DFT results

tetragonal SnTi2Hf (P4/mmm)
functional: DFT-r2SCAN
Weiss temperature: -127 K
magnon bandwidth: 186 meV
spin-wave velocity vsw (maximum): 54 km/s

monoclinic RuSr2K3O6 (C2/m)
functional: DFT-r2SCAN
Weiss temperature: -32 K